Computed values

Compound  Space group  Theory  Unit-cell volume [Å³]  Number of atoms in the cell
Na2SrP4O12  P4/nbm, no. 125  r²SCAN  484.5  38